Calculated properties

| compound | symmetry | functional | mean Bader basin volume (Cu) [Å³] | mean Bader basin volume (P) [Å³] | mean Bader basin volume (O) [Å³] |
|---|---|---|---|---|---|
| CuPO4 | Pnma | DFT (r2SCAN) | 10.2 | 2.8 | 15.0 |